DFT results

compound; symmetry; functional; energy above the hull (EAH) [meV atom⁻¹]; E_coh [eV/atom]; DOS at the Fermi level [per eV per atom]; Sommerfeld parameter γ from the bare DOS at E_F [mJ/(mol K²)]; volumetric mass density [g/cm3]; SOC-corrected formation energy [eV/atom]
ScMg2Hf; P4mm, tetragonal; DFT (r2SCAN); 0.0; 3.49; 0.37; 3.48; 4.97; -0.033